Simulation summary

r2SCAN gives Pr2Cu2Cd (No. 12) a perceptual lightness L* of 78, a redness (a*) of 2, a CIE 1976 b* coordinate of 10 and a chroma (C*ab) of 10.

r2SCAN gives Y4ScSe5 (No. 87) a perceptual lightness L* of 79, a redness (a*) of 2, a CIE 1976 b* coordinate of 48 and a chroma (C*ab) of 48.

r2SCAN gives Ba2Pt6InSi (No. 12) a perceptual lightness L* of 77, a redness (a*) of 0.00, a CIE 1976 b* coordinate of -1 and a chroma (C*ab) of 1.

r2SCAN predicts that V4Mo2Ru3 (No. 164) has a perceptual lightness L* of 83, a redness (a*) of 1, a CIE 1976 b* coordinate of 0.00 and a chroma (C*ab) of 1.

r2SCAN predicts that ScZnSb2 (No. 8) has a perceptual lightness L* of 80, a redness (a*) of -1, a CIE 1976 b* coordinate of 3 and a chroma (C*ab) of 3.

r2SCAN predicts that Y2Zn3 (Immm) has a perceptual lightness L* of 81, a redness (a*) of 2, a CIE 1976 b* coordinate of 14 and a chroma (C*ab) of 14.

r2SCAN predicts that La3Ru4P4 (No. 71) has a perceptual lightness L* of 76, a redness (a*) of -3, a CIE 1976 b* coordinate of 3 and a chroma (C*ab) of 4.

r2SCAN gives Mg2NbRh5B2 (No. 127) a perceptual lightness L* of 75, a redness (a*) of 0.00, a CIE 1976 b* coordinate of -3 and a chroma (C*ab) of 4.

r2SCAN predicts that Ti3MoZn2 (No. 123) has a perceptual lightness L* of 79, a redness (a*) of -3, a CIE 1976 b* coordinate of 1 and a chroma (C*ab) of 3.

r2SCAN predicts that CuTi4S8 (No. 216) has a perceptual lightness L* of 66, a redness (a*) of -8, a CIE 1976 b* coordinate of 9 and a chroma (C*ab) of 12.

r2SCAN predicts that Sr2Rh4Sn3As (No. 115) has a perceptual lightness L* of 78, a redness (a*) of 2, a CIE 1976 b* coordinate of 9 and a chroma (C*ab) of 9.

r2SCAN gives Ta5Ge3B (P63/mcm) a perceptual lightness L* of 78, a redness (a*) of 0.00, a CIE 1976 b* coordinate of 4 and a chroma (C*ab) of 4.

r2SCAN predicts that Cu6ZnGa2 (No. 12) has a perceptual lightness L* of 86, a redness (a*) of 1, a CIE 1976 b* coordinate of 9 and a chroma (C*ab) of 9.

r²SCAN+rVV10 predicts that BaMgRuP (No. 129) has a perceptual lightness L* of 71, a redness (a*) of 6, a CIE 1976 b* coordinate of 7 and a chroma (C*ab) of 9.

r2SCAN predicts that Li3Ga2 (No. 166) has a perceptual lightness L* of 74, a redness (a*) of 0.00, a CIE 1976 b* coordinate of -5 and a chroma (C*ab) of 5.

r2SCAN gives ScNiIr2 (No. 123) a perceptual lightness L* of 83, a redness (a*) of 0.00, a CIE 1976 b* coordinate of 5 and a chroma (C*ab) of 5.